First-principles data

When ZrTiO4 [I41/a, tetragonal] is calculated with r2SCAN+rVV10, the density is 5.27 g/cm³, the energy above competing phases is 10 meV/atom and the cohesive energy is 7.30 eV/atom. In the lab, ZrTiO4 (orthorhombic, Pbcn) shows a density of 5.15 g/cm³ (theoretical density from unit cell). We ran r2SCAN on Sc5Ir2 [C2/c, monoclinic] and found that its formation energy is -0.74 eV/atom. When aluminum containing dissolved hafnium at 600 kelvin is calculated with r2SCAN, the volume added per dissolved atom is 7.57 Å³. When Fr2Pd2AuAs2 [C2/m, monoclinic] is calculated with r2SCAN+rVV10, the volume is 31.6 Å³/atom. When Pt3Cu2Ga [P2/m, monoclinic] is calculated with PBEsol, the density of states within about 0.4 eV of the Fermi level is 0.403 states/eV per atom and the highest zone-centre vibration of the computed cell is 234.7 cm⁻¹. We ran HSE06 on Sr2Mn2OTe2F2 [I4/mmm] (-1.5% uniaxial strain along [110]) and found that its net magnetic moment is 0.00 μB/atom. We ran r2SCAN on SrAlF5 [P21/c, monoclinic] and found that its elastic constant (C11) is 139 GPa, its elastic constant (C12) is 37.6 GPa, its elastic constant (C13) is 54.4 GPa, its elastic constant (C22) is 147 GPa, its elastic constant (C23) is 33.4 GPa and its elastic constant (C33) is 119 GPa. When COSe [R3m, rhombohedral] (P = 2 GPa) is calculated with r2SCAN+D3(BJ), the volume is 19.3 Å³/atom. When Ti at the Sc position (Ti_Sc) (5-fold site) in Sc5Te3 [P63/mcm, hexagonal] (1 of 20 replaced) is calculated with PBEsol, the density of states within about 0.4 eV of the Fermi level is 0.880 states/eV per atom. We ran r2SCAN on a single copper impurity atom in CuAl2-type Cr2B (remark: it replaces Cr) and found that its heat of solution at saturation is 1.20 eV and its change of volume is 0.5 Å³ per solute atom. When GaCrF5 [C2/c, monoclinic] is calculated with r2SCAN+U, the electron density of states mass is 1.4 m_e, the effective density of conduction states at 300 K is 4.2e+19 per cm³, the distance to the next conduction band of its spin is 1.93 eV, the hole density of states mass is 38 m_e, the effective density of valence states at 300 K is 5.8e+21 per cm³ and the distance to the next valence band of its spin is 0.62 eV. When Pd2Cu2Zn [I4/mmm, tetragonal] is calculated with LDA, the formation energy is -0.30 eV/atom. We ran r2SCAN + spin-orbit coupling on Ba6BiP3 [P21/m, monoclinic] (remark: The undoped crystal's own electrons and holes change the coefficient by 10 μV/K or more up to 10¹⁸ per cm³ at 600 K and up to 10¹⁹ at 900 K, and the second set's often at heavier doping and lower temperature too. Those values hang on the gap, and on giving electrons and holes the same relaxation time. r2SCAN usually makes a gap too narrow. HSE06 gives these bands a gap of 0.78 eV) and found that its undoped Seebeck coefficient (300 K) is 42 μV/K, its undoped Seebeck coefficient (600 K) is 155 μV/K and its undoped Seebeck coefficient (900 K) is 152 μV/K. We ran HSE06 on Gd at the In position (Gd_In) in InAsS3 [Cmc21, orthorhombic] (remark: 4f levels left out) and found that its transition level above valence band (0/-2) is 1.44 eV and its transition level below conduction band (0/-2) is 0.05 eV. When Cu2CdSiTe4 [Fmm2] is calculated with HSE06, the onset of strong absorption (10 per μm) is 2.256 eV, the reflectance at 589 nm is 29.69 %, the refractive index at 589 nm is 3.362, the extinction coefficient at 589 nm is 0.316, the refractive index at 193 nm is 1.967 and the extinction coefficient at 193 nm is 1.981. We ran r2SCAN on Pt5P2 [C2/c, monoclinic] and found that its resistivity times mean free path along worst axis is 23.6 ×10⁻¹⁶ Ω m². We ran r2SCAN on RbBe2AlF8 [R-3m, rhombohedral] and found that its electrons per atom (filled shells, Rb 4p) is 6.0, its band centre from the valence band top (filled shells, Rb 4p) is -6.61 eV, its electrons per atom (filled shells, Al 3p) is 0.5, its band centre from the valence band top (filled shells, Al 3p) is -4.38 eV, its electrons per atom (filled shells, F 2p) is 5.7 and its band centre from the valence band top (filled shells, F 2p) is -2.17 eV. When CuAlS2(103) [I-42d] on a BiGaO3(100) [Pcca] substrate is calculated with r2SCAN+rVV10, the work of separation is 1.49 J/m², the shortest distance across is 1.74 Å and the interface dipole is 2.34 eV. We ran HSE06 on PdNi2Al [P4/mmm, tetragonal] (P = 5 GPa) and found that its volume is 12.3 Å³/atom. When the S interstitial (S_i) in Hf2InN [P63/mmc, hexagonal] is calculated with r2SCAN (remark: with one N atom pushed out of its site, with the framework broken), the binding energy of one added S atom is -1.41 eV. When C on O's site in Mg3Nb6O11 [P-3m1] (site 3f at 0.5 0 0.5, in the growth that favours it most) is calculated with r2SCAN with HSE06 band edges (remark: further charges may be stable), the formation energy with Fermi level at valence band top (charge 0) is 2.08 eV, the formation energy with Fermi level at valence band top (charge -1) is 2.85 eV and the formation energy with Fermi level at valence band top (charge -2) is 3.91 eV. We ran r2SCAN on Ti2Ir3Al [Cmmm] and found that its permittivity at 633 nm (ε1) is 14 and its permittivity at 633 nm (ε2) is 17. We ran r2SCAN on CsLaTa2O7 [P4/mmm, tetragonal] and found that its energy above hull is 3 meV/atom, its cohesive energy is 6.89 eV/atom, its density is 7.15 g/cm³ and its formation energy with spin-orbit coupling is -3.214 eV/atom. We ran r2SCAN+rVV10 on BaCuBr4 [I-4m2, tetragonal] and found that its net magnetic moment is 0.00 μB/atom. When a (001) slab of RhPt2Pd8 [C2/m, monoclinic] (thickness t = 11.8 Å) is calculated with r2SCAN+SOC, the work function is 4.90 eV. When a native O interstitial (O_i) in ZnInGaO4 [R3m, rhombohedral] is calculated with r2SCAN with HSE06 band edges, the zero phonon line (electron capture at charge +1) is 1.78 eV, the relaxation energy (electron capture at charge +1) is 0.88 eV, the mean phonon energy (electron capture at charge +1) is 86 meV, the lower bound on the Huang Rhys factor (electron capture at charge +1) is 10.3, the classical barrier to nonradiative capture (electron capture at charge +1) is 0.23 eV and the emission peak if radiative (electron capture at charge +1) is 0.90 eV. When Ca2Co5B4 [Fmmm, orthorhombic] is calculated with r2SCAN, the interband ε2 (3 eV) is 9.6 and the interband ε2 (5 eV) is 7.0. When holes in ruarsite (RuAsS) [P21/c] is calculated with r2SCAN + spin-orbit coupling (remark: The undoped crystal's own electrons and holes change the coefficient by 10 μV/K or more up to 10¹⁹ per cm³ at 900 K, and the second set's often at heavier doping and lower temperature too. Those values hang on the gap, and on giving electrons and holes the same relaxation time. r2SCAN usually makes a gap too narrow. HSE06 gives these bands a gap of 1.51 eV), the highest power factor over relaxation time (300 K) is 32 ×10¹⁰ W/(m K² s), the highest power factor over relaxation time (600 K) is 57 ×10¹⁰ W/(m K² s) and the highest power factor over relaxation time (900 K) is 65 ×10¹⁰ W/(m K² s). When SiB10P10 [I41md, tetragonal] is calculated with r2SCAN, the bulk modulus is 164 GPa. We ran r2SCAN on Ca4PtAu3 [Pmm2] and found that its electrons per atom (filled shells, Pt 5d) is 9.5, its band centre from the Fermi level (filled shells, Pt 5d) is -2.66 eV, its electrons per atom (filled shells, Au 5d) is 9.8 and its band centre from the Fermi level (filled shells, Au 5d) is -4.89 eV. We ran r2SCAN+rVV10 shifted to the HSE06 gap on C19H14N2 [P-1, triclinic] and found that its refractive index at long wavelengths is 1.88, its electronic permittivity is 3.54, its refractive index at 589 nm is 1.96, its birefringence at long wavelengths is 0.546, its birefringence at 589 nm is 0.648 and its Abbe number is 13. When VZn3 [Fm-3m] is calculated with r2SCAN+D3(BJ)-ATM, the net magnetic moment is 0.59 μB/atom.